Crystal	Space group	Functional	Result
MgIn12Sn6	R-3	r2SCAN	cohesive energy (E_coh) 2.58 eV/atom; N(EF) 0.46 per eV per atom; γ_bare 20.7 mJ/(mol K²); density 6.76 g cm⁻³; formation energy E_f calculated with spin–orbit coupling (SOC) 0.059 eV/atom
Sr2PdBr	P21/m	r2SCAN+rVV10	energy above hull (E_hull) 18 meV/atom; cohesive energy (E_coh) 3.67 eV/atom; N(EF) 0.39 per eV per atom; γ_bare 3.68 mJ/(mol K²); density 4.95 g cm⁻³